Calculated properties

When Nb₃Al₅ (Cmmm) is calculated with r²SCAN, the ΔHf is -0.37 eV per atom.
When Na₂Sr₃NpO₆ (C2/m) is calculated with r²SCAN+U, the μ_Np is 2.65 Bohr magnetons.
When Ca3AlP3 (Pnma) (at 600 K) is calculated with r²SCAN, the median group velocity of heat-carrying phonons along the direction of highest thermal conductivity is 2.1 km/s and the median lifetime of heat-carrying phonons along the direction of highest thermal conductivity is 2.0 ps.
When SrLa₂SbN (P4/mmm) is calculated with r²SCAN+rVV10, the modulus of the lanthanum nuclear quadrupole coupling e²Qq/h is 172 MHz, the frequency of the uppermost La NQR line is 36.9 MHz, the electric field gradient Vzz at Sb is 1.06 ×10²¹ V/m², the asymmetry parameter η of the Sb EFG tensor is 0.00, the modulus of the antimony nuclear quadrupole coupling e²Qq/h is 13.9 MHz and the frequency of the uppermost Sb NQR line is 4.18 MHz.
We ran r²SCAN+rVV10 on C₁₆H₁₃BrO₂ (Cc) and found that its electric field gradient Vzz at Br is 77.1 ×10²¹ V/m², its asymmetry parameter η of the Br EFG tensor is 0.18, its modulus of the bromine nuclear quadrupole coupling e²Qq/h is 575 MHz and its frequency of the uppermost Br NQR line is 289 MHz.
We ran r²SCAN+rVV10 on orthorhombic BiSbSe₃ (Pnma) and found that its hull distance is 5 meV/atom, its E_coh is 3.05 eV per atom, its density is 6.73 g/cm^3 and its DFT+SOC formation energy is -0.303 eV per atom.
When BaPdSn (P2₁/c) is calculated with r²SCAN, the unscreened Drude plasma energy is 1.98 eV, the smallest principal Drude plasma energy ħω_p is 1.67 eV, the lowest plasmon energy is 10.77 eV, the plasmonic quality factor −ε1/ε2 at 633 nm is 0.18, the opaque-surface solar absorptance α_sol is 49 % and the luminous transmittance T_lum for a 10 nm thin film is 39 %.
We ran r²SCAN+rVV10 on Fd-3m LiGa(110) on I41/amd ScVO4(100) and found that its shortest interatomic distance across the interface is 1.85 Å and its dipole-induced potential shift at the interface is -0.86 eV.
We ran r²SCAN on SrRh3P3 (C2/m) and found that its per-atom electron population of the occupied Rh(4d) states is 8.3, its occupied Rh 4d band center relative to the Fermi level is -3.60 eV, its per-atom electron population of the occupied P(3p) states is 3.6 and its occupied P 3p band center relative to the Fermi level is -4.38 eV.
When the (11-20) surface of Ta2MoCrN4 (P-6m2) (4.2 Å film) is calculated with r²SCAN, the electron work function is 3.72 eV.
We ran r²SCAN on Pd₄Au₂Ag₃ (C2/m) (remark: doubtful) and found that its DOS within ~0.2 eV of EF is 0.365 states/eV per atom.
When orthorhombic Sr₂VO₄ is calculated with r²SCAN+U shifted to the HSE06 gap, the calculated E_onset − Eg is 0.21 eV, the direct absorption edge (α = 10 μm⁻¹) is 5.63 eV, the 589 nm absorption coefficient due to k-conserving transitions is 0.00 per μm and the ideal solar cell efficiency for a 0.5 μm thick absorber with direct absorption only is 4.7 %.
We ran HSE06 on the monoclinic germanium arsenide(201̄) surface (As-terminated, with 2 As beneath, from the bulk band edges) and found that its surface ionisation energy is 4.87 eV.
We ran r²SCAN on Cs₂KPb₃Po(CO₃)₂F₃ (P3m1) and found that its cell volume per atom is 21.2 Å^3/atom.
When the (100) surface of beta-BiFeO3 (Pnma) is calculated with r²SCAN+U, the surface formation energy is 0.84 J/m².
We ran r²SCAN on BaSrAuZn (Amm2) and found that its C11 is 51.4 GPa, its C12 is 24.0 GPa, its C13 is 22.3 GPa, its C22 is 41.4 GPa, its C23 is 22.0 GPa and its C33 is 33.4 GPa.
When BaPd₂GaSn (P4/nmm) is calculated with r²SCAN, the cell volume per atom is 22.7 Å^3/atom.
When Ba2V3F12 (P-1) is calculated with r²SCAN+U, the hull distance is 10 meV/atom and the density is 4.65 g/cm^3.
We ran r²SCAN+rVV10 on La₃CTe (Pnma) and found that its saturation magnetisation μ_0M_s is 0.084 T and its spin polarization at the Fermi level is 87 %.
When NiZn₂Al₆ (P6̄2m) is calculated with r²SCAN, the shortest Ni–Al distance is 2.44 Å and the shortest Zn–Al distance is 2.58 Å.
When Na2LiTlCl4 (Cmcm) is calculated with HSE06, the calculated minimum direct band gap is 5.60 eV, the bandgap calculated with spin–orbit coupling (SOC) is 4.90 eV and the calculated spin-orbit-corrected direct band-gap energy is 5.22 eV.
When CoAu4Zn5 (P4/mmm) is calculated with r²SCAN, the ρλ along the worst axis is 22.3 ×10⁻¹⁶ Ω m².
We ran WC on B1 gallium arsenide and found that its DOS within ~0.2 eV of EF is 0.541 states/eV per atom and its ⟨vF⟩ is 9.534 10⁵ m/s.
When Sr2MnGaSe5 (Cmc21) is calculated with r²SCAN+rVV10, the Sr 4d projected DOS at the Fermi level (states/eV per Sr atom) is 0.089, the Mn 3d projected DOS at the Fermi level (states/eV per Mn atom) is 0.71, the Ga 4s projected DOS at the Fermi level (states/eV per Ga atom) is 0.013, the Ga 4p projected DOS at the Fermi level (states/eV per Ga atom) is 0.027 and the Se 4p projected DOS at the Fermi level (states/eV per Se atom) is 0.46.
When Sn3GeS4 (R3) is calculated with r²SCAN+rVV10, the cell volume per atom is 25.6 Å^3/atom.
When CaMg3O4 (Cmmm) (at 600 K) is calculated with r²SCAN, the a-axis lattice thermal conductivity is 6.8 W/m·K, the κ_lat (b axis) is 6.4 W/m·K and the lattice thermal conductivity along the c axis is 7.0 W/m·K.
When Rb₆MnS₄ (P6₃mc) is calculated with r²SCAN+rVV10 shifted to the HSE06 gap, the index of refraction at 589 nm for light polarized perpendicular to the c-axis is 1.99 and the refractive index along the c axis at 589 nm is 1.97.
When K3Ca2PaTe6 (C2/m) is calculated with r²SCAN+rVV10, the hull distance is 0.0 meV/atom, the E_coh is 3.91 eV per atom, the density is 4.61 g/cm^3 and the DFT+SOC formation energy is -1.495 eV per atom.
When AlTiS₃ (Fddd) is calculated with r²SCAN+rVV10, the magnetization M is 0.00 Bohr magnetons per atom.
We ran r²SCAN+rVV10 on Ba₂HfTe₄ (Pbam) and found that its magnetization M is 0.00 Bohr magnetons per atom.
We ran r²SCAN+U on Co₂Fe₃W(PO₄)₆ (R3) and found that its calculated volume deformation potential of the minimum direct band gap is -2.40 eV, its volume scaling exponent of the magnetic moment is 0.06 and its bulk modulus of elasticity is 142 GPa.
When Y₂Ir₂Cu (Immm) is calculated with AM05 (remark: doubtful: it includes the strain energy of another functional's geometry), the ΔHf is -0.59 eV per atom.